DFT results

## antifluorite magnesium stannide
HSE06 with spin–orbit coupling results
undoped Seebeck coefficient at 300 K in the density-of-states scattering model: -22 uV/K
undoped Seebeck coefficient at 600 K in the density-of-states scattering model: -21 uV/K
undoped Seebeck coefficient at 900 K in the density-of-states scattering model: -20 uV/K

## BaCuAs [P-6m2]
r2SCAN with spin–orbit coupling results
remark: The undoped crystal's own electrons and holes change the coefficient by 10 μV/K or more up to 10¹⁸ per cm³ at 300 K, up to 10¹⁹ at 600 K and up to 10²⁰ at 900 K, and the second set's often at heavier doping and lower temperature too. Those values hang on the gap, and on giving electrons and holes the same relaxation time. r2SCAN usually makes a gap too narrow. HSE06 gives these bands a gap of 0.55 eV
undoped Seebeck coefficient at 300 K in the density-of-states scattering model: 220 uV/K
undoped Seebeck coefficient at 600 K in the density-of-states scattering model: 142 uV/K
undoped Seebeck coefficient at 900 K in the density-of-states scattering model: 117 uV/K

## anti-Ruddlesden–Popper Ca4As2O [I4/mmm]
HSE06 with spin–orbit coupling results
undoped Seebeck coefficient at 900 K in the density-of-states scattering model: -890 uV/K

## SrAl2Sb2 [R-3m]
HSE06 with spin–orbit coupling results
undoped Seebeck coefficient at 300 K in the density-of-states scattering model: 464 uV/K
undoped Seebeck coefficient at 600 K in the density-of-states scattering model: 243 uV/K
undoped Seebeck coefficient at 900 K in the density-of-states scattering model: 169 uV/K

## CaAg2Te2 [P-3m1]
HSE06 with spin–orbit coupling results
undoped Seebeck coefficient at 900 K in the density-of-states scattering model: -842 uV/K

## CaSnSeS [Pmm2]
HSE06 with spin–orbit coupling results
undoped Seebeck coefficient at 300 K in the density-of-states scattering model: 103 uV/K
undoped Seebeck coefficient at 600 K in the density-of-states scattering model: 64 uV/K
undoped Seebeck coefficient at 900 K in the density-of-states scattering model: 61 uV/K

## ordered Hg0.25Zn0.75O [Pmn2_1]
r2SCAN with spin–orbit coupling results
remark: The undoped crystal's own electrons and holes change the coefficient by 10 μV/K or more up to 10¹⁹ per cm³ at 300 K, up to 10²⁰ at 600 K and up to 10²⁰ at 900 K, and the second set's often at heavier doping and lower temperature too. Those values, of which some even have their sign reversed, hang on the gap, and on giving electrons and holes the same relaxation time. r2SCAN usually makes a gap too narrow. HSE06 gives these bands a gap of 1.22 eV
undoped Seebeck coefficient at 300 K in the density-of-states scattering model: -102 uV/K
undoped Seebeck coefficient at 600 K in the density-of-states scattering model: -60 uV/K
undoped Seebeck coefficient at 900 K in the density-of-states scattering model: -49 uV/K

## Cu2InAlSe2S2 [P1]
r2SCAN with spin–orbit coupling results
remark: The undoped crystal's own electrons and holes change the coefficient by 10 μV/K or more up to 10¹⁸ per cm³ at 900 K, and the second set's often at heavier doping and lower temperature too. Those values hang on the gap, and on giving electrons and holes the same relaxation time. r2SCAN usually makes a gap too narrow. HSE06 gives these bands a gap of 1.71 eV
undoped Seebeck coefficient at 600 K in the density-of-states scattering model: -744 uV/K
undoped Seebeck coefficient at 900 K in the density-of-states scattering model: -478 uV/K

## TlC3H2Se [P-1]
r2SCAN with spin–orbit coupling results
undoped Seebeck coefficient at 900 K in the density-of-states scattering model: -442 uV/K

## SmBi2O4Cl [P4/mmm]
r2SCAN with spin–orbit coupling results
undoped Seebeck coefficient at 900 K in the density-of-states scattering model: -900 uV/K

## BaAu2GeSeS3 [P1]
HSE06 with spin–orbit coupling results
undoped Seebeck coefficient at 900 K in the density-of-states scattering model: -207 uV/K

## AgZnInSe3 [Cm]
r2SCAN with spin–orbit coupling results
remark: The undoped crystal's own electrons and holes change the coefficient by 10 μV/K or more up to 10¹⁹ per cm³ at 600 K and up to 10¹⁹ at 900 K, and the second set's often at heavier doping and lower temperature too. Those values, of which some even have their sign reversed, hang on the gap, and on giving electrons and holes the same relaxation time. r2SCAN usually makes a gap too narrow. HSE06 gives these bands a gap of 0.93 eV
undoped Seebeck coefficient at 300 K in the density-of-states scattering model: -614 uV/K
undoped Seebeck coefficient at 600 K in the density-of-states scattering model: -290 uV/K
undoped Seebeck coefficient at 900 K in the density-of-states scattering model: -190 uV/K

## In2Se3 (indium(III) selenide) [P-3m1]
HSE06 with spin–orbit coupling results
undoped Seebeck coefficient at 600 K in the density-of-states scattering model: -506 uV/K
undoped Seebeck coefficient at 900 K in the density-of-states scattering model: -346 uV/K

## MgBe2P2 [P-3m1]
HSE06 with spin–orbit coupling results
undoped Seebeck coefficient at 600 K in the density-of-states scattering model: -794 uV/K
undoped Seebeck coefficient at 900 K in the density-of-states scattering model: -570 uV/K

## high-temperature Ru2Ge3
HSE06 with spin–orbit coupling results
undoped Seebeck coefficient at 600 K in the density-of-states scattering model: 629 uV/K
undoped Seebeck coefficient at 900 K in the density-of-states scattering model: 412 uV/K

## TlPrTe2 [R-3m]
HSE06 hybrid DFT results
undoped Seebeck coefficient at 600 K in the density-of-states scattering model: 775 uV/K
undoped Seebeck coefficient at 900 K in the density-of-states scattering model: 514 uV/K

## HfAs2 (hafnium diarsenide) [Pnma]
r2SCAN with spin–orbit coupling results
remark: The undoped crystal's own electrons and holes change the coefficient by 10 μV/K or more up to 10²⁰ per cm³ at 300 K, up to 10²⁰ at 600 K and up to 10²¹ at 900 K, and the second set's often at heavier doping and lower temperature too. Those values, of which some even have their sign reversed, hang on the overlap, and on giving electrons and holes the same relaxation time. r2SCAN can close a real gap
undoped Seebeck coefficient at 300 K in the density-of-states scattering model: 12 uV/K
undoped Seebeck coefficient at 600 K in the density-of-states scattering model: 15 uV/K
undoped Seebeck coefficient at 900 K in the density-of-states scattering model: 19 uV/K

## Sb2Te3 (antimony telluride) [C2/m]
HSE06 with spin–orbit coupling results
undoped Seebeck coefficient at 300 K in the density-of-states scattering model: -61 uV/K
undoped Seebeck coefficient at 600 K in the density-of-states scattering model: -26 uV/K
undoped Seebeck coefficient at 900 K in the density-of-states scattering model: -56 uV/K

## Sr3Co(CN)3 [P6_3/m]
r2SCAN with spin–orbit coupling results
remark: The undoped crystal's own electrons and holes change the coefficient by 10 μV/K or more up to 10¹⁸ per cm³ at 900 K, and the second set's often at heavier doping and lower temperature too. Those values hang on the gap, and on giving electrons and holes the same relaxation time. r2SCAN usually makes a gap too narrow. HSE06 gives these bands a gap of 1.68 eV
undoped Seebeck coefficient at 900 K in the density-of-states scattering model: -681 uV/K

## LaTiAsO2 [Cmcm]
r2SCAN with spin–orbit coupling results
remark: The undoped crystal's own electrons and holes change the coefficient by 10 μV/K or more up to 10¹⁹ per cm³ at 300 K, up to 10²⁰ at 600 K and up to 10²⁰ at 900 K, and the second set's often at heavier doping and lower temperature too. Those values, of which some even have their sign reversed, hang on the overlap, and on giving electrons and holes the same relaxation time. r2SCAN can close a real gap. HSE06 gives these bands a gap of 0.04 eV
undoped Seebeck coefficient at 300 K in the density-of-states scattering model: 30 uV/K
undoped Seebeck coefficient at 600 K in the density-of-states scattering model: 44 uV/K
undoped Seebeck coefficient at 900 K in the density-of-states scattering model: 47 uV/K

## Hf2ZrN4 [Cmcm]
r2SCAN with spin–orbit coupling results
remark: The undoped crystal's own electrons and holes change the coefficient by 10 μV/K or more up to 10¹⁸ per cm³ at 300 K, up to 10¹⁹ at 600 K and up to 10²⁰ at 900 K, and the second set's often at heavier doping and lower temperature too. Those values, of which some even have their sign reversed, hang on the gap, and on giving electrons and holes the same relaxation time. r2SCAN usually makes a gap too narrow. HSE06 gives these bands a gap of 0.72 eV
undoped Seebeck coefficient at 300 K in the density-of-states scattering model: -370 uV/K
undoped Seebeck coefficient at 600 K in the density-of-states scattering model: -207 uV/K
undoped Seebeck coefficient at 900 K in the density-of-states scattering model: -157 uV/K

## CaZn2Sb2 [P-3m1]
r2SCAN with spin–orbit coupling results
remark: The undoped crystal's own electrons and holes change the coefficient by 10 μV/K or more up to 10¹⁹ per cm³ at 300 K, up to 10¹⁹ at 600 K and up to 10²⁰ at 900 K, and the second set's often at heavier doping and lower temperature too. Those values, of which some even have their sign reversed, hang on the overlap, and on giving electrons and holes the same relaxation time. r2SCAN can close a real gap. HSE06 gives these bands a gap of 0.27 eV
undoped Seebeck coefficient at 300 K in the density-of-states scattering model: -47 uV/K
undoped Seebeck coefficient at 600 K in the density-of-states scattering model: -34 uV/K
undoped Seebeck coefficient at 900 K in the density-of-states scattering model: -16 uV/K